Calculated properties

Ba2SeBr2 [R-3m] | DFT-HSE06 | calculated Eg: 4.07 eV